Calculated properties

r²SCAN gives orthorhombic Al2Sc (space group Cmmm) a plasma frequency of 4.17 eV, a rms Fermi velocity of 5.08 ×10⁵ m/s, a resistivity times mean free path of 15.7 ×10⁻¹⁶ Ω m², a lowest plasma frequency of 3.35 eV, a highest plasma frequency of 4.93 eV and a resistivity times mean free path along best axis of 11.8 ×10⁻¹⁶ Ω m².

r²SCAN predicts that tetragonal FeV5W2 (space group I4/mmm) has a plasma frequency of 4.26 eV, a rms Fermi velocity of 3.63 ×10⁵ m/s, a resistivity times mean free path of 11.0 ×10⁻¹⁶ Ω m², a lowest plasma frequency of 3.29 eV, a highest plasma frequency of 4.66 eV and a resistivity times mean free path along best axis of 9.04 ×10⁻¹⁶ Ω m².

r²SCAN gives Sr2ScPt3Ge4 (space group P-4m2) a plasma frequency of 3.99 eV, a rms Fermi velocity of 5.26 ×10⁵ m/s, a resistivity times mean free path of 17.2 ×10⁻¹⁶ Ω m², a lowest plasma frequency of 2.84 eV, a highest plasma frequency of 4.45 eV and a resistivity times mean free path along best axis of 13.8 ×10⁻¹⁶ Ω m².

r²SCAN gives tetragonal Co2MgTa2 (space group P4/mbm) a plasma frequency of 2.37 eV, a rms Fermi velocity of 3.09 ×10⁵ m/s, a resistivity times mean free path of 29.1 ×10⁻¹⁶ Ω m², a lowest plasma frequency of 2.14 eV, a highest plasma frequency of 2.77 eV and a resistivity times mean free path along best axis of 22.0 ×10⁻¹⁶ Ω m².